Simulation summary

crystal & theory & result \\
\hline
ScPt(111) deposited on Bi2O2Te(101) & r²SCAN+rVV10 & minimum interfacial distance 1.89 angstrom \\
Ag(100) deposited on BaS3(100) & r²SCAN+rVV10 & minimum interfacial distance 2.47 angstrom; interface dipole -0.0953 eV \\